First-principles data

According to r2SCAN, CaCo2Sb2 (I4/mmm) has a total spin moment per formula unit of 1.80 μB.

At the r2SCAN level, CaNi4Cu2 (P42/mnm) shows a total spin moment per formula unit of 1.57 μB.

At the r2SCAN+U level, VOCl (Pmmn) shows a total spin moment per formula unit of 0.00 μB.

According to r2SCAN+U, Mg2CoMnO4 (Cmmm) has a total spin moment per formula unit of 0.00 μB.

At the HSE06 level, Hf3VN4 (Pmmm) (remark: another spin order may be lower) shows a total spin moment per formula unit of 2.09 μB.

According to r2SCAN+rVV10, Li2Pb2S3 (R-3m) has a total spin moment per formula unit of 0.00 μB.

At the r2SCAN+rVV10 level, CuTi4Se8 (C2/m) shows a total spin moment per formula unit of 0.00 μB.

According to r2SCAN+rVV10, Rb4K6Tl5Cl15 (P4/mmm) has a total spin moment per formula unit of 0.00 μB.

At the r2SCAN level, Zr13C8Se8 (R-3m) shows a total spin moment per formula unit of 0.00 μB.

At the HSE06 level, ZnHfO3 (R3c) shows a total spin moment per formula unit of 0.00 μB.

At the r2SCAN level, Sc2CoC3 (Amm2) shows a total spin moment per formula unit of 0.00 μB.

At the PBEsol level, Ni9ZnBi2 (P4/mmm) shows a total spin moment per formula unit of 0.45 μB.